r2SCAN run on CaCuScTeSe2 (Cmcm) finished: calculated band gap = 0.57 eV